DFT results

Formula	Method	Remark	Electronic permittivity of the film along the normal
film of MgO(100) [Fm-3m] on Ir(100) [Fm-3m]	r2SCAN+rVV10	this method missed its lab check	3.02
C2/m Al2O3(100) on Pnma SrRuO3(010)	r2SCAN+rVV10	this method missed its lab check	3.02
film of YScO3(110) [Pnma] on MoN(11-20) [P63mc]	r2SCAN+rVV10	this method missed its lab check	4.36